Calculated properties

| crystal | space group | case | theory | remark | surface energy per unit area [J m⁻²] |
|---|---|---|---|---|---|
| (10-13) LiNiSn surface | P63/mmc | non-spin-polarized | r2SCAN meta-GGA | perhaps lowered by a distortion | 0.9 |